Computed values

* Ni9Hf2Ca (space group R-3m, no. 166): DFT (r2SCAN) magnetic moment per formula unit 1.47 μB
* CH2ClF (space group P21, no. 4): rev-vdW-DF2 magnetic moment per formula unit 0.00 μB
* NiCoFe (space group I4mm, no. 107): DFT (PBE) magnetic moment per formula unit 5.04 μB
* InPtU (space group P-62m, no. 189): DFT (r2SCAN) magnetic moment per formula unit 0.00 μB